Computed values

[DFT-r2SCAN] Y-Sc-Ir-Ni compound YScIrNi (F-43m, no. 216): density of states within about 0.2 eV of the Fermi energy = 0.522 states/eV per atom, mean Fermi speed = 6.032 10⁵ m/s, intraband plasma frequency ωp (isotropic average) = 5.481 eV, direction-averaged ρλ = 10.41 10⁻¹⁶ Ω m²
[r2SCAN+rVV10] Sr3GeSe4 (Pmm2, no. 25): ΔE_hull = 69 meV atom⁻¹, E_coh = 4.38 eV/atom, theoretical density = 4.66 g cm⁻³
[r2SCAN and PBEsol+U] barium iron sulfide BaFe2S3 (Pm, no. 6): stiffness coefficient c46 = 0.7 GPa
[r2SCAN with spin–orbit coupling] Ag3AsS4 (silver thioarsenate) (P-43n, no. 218) (remark: The undoped crystal's own electrons and holes change the coefficient by 10 μV/K or more up to 10¹⁸ per cm³ at 600 K and up to 10¹⁹ at 900 K, and the second set's often at heavier doping and lower temperature too. Those values, of which some even have their sign reversed, hang on the gap, and on giving electrons and holes the same relaxation time. r2SCAN usually makes a gap too narrow. HSE06 gives these bands a gap of 1.38 eV): σ/τ at zero doping and T = 600 K = 0.011 ×10¹⁸ per Ω m s, σ/τ at zero doping and T = 900 K = 0.17 ×10¹⁸ per Ω m s
[r2SCAN+rVV10] GeSe (germanium selenide) (R-3m, no. 166), calculated at 600 K: lattice thermal conductivity along the a axis = 3.7 W/m-K, lattice thermal conductivity along [010] = 3.7 W/m-K, κL along c = 0.55 W/m-K
[r2SCAN+rVV10] strontium silver antimonide SrAgSb (P63/mmc, no. 194): incompressibility = 50 GPa
[r2SCAN+rVV10] InV4Te8 (F-43m): EFG Vzz (In) = 1.11 ×10²¹ V/m², EFG asymmetry parameter η at the In site = 0.00, magnitude of CQ(In) = 20.8 MHz, In NQR frequency ν_NQR (highest line) = 3.47 MHz, EFG Vzz (V) = 3.79 ×10²¹ V/m², EFG asymmetry parameter η at the V site = 0.14
[BEEF-vdW] Mn-Fe-Ni compound MnFe2Ni3 (Amm2, no. 38), (010) surface plane, thickness t = 3.4 Å: E_vac − EF = 4.54 eV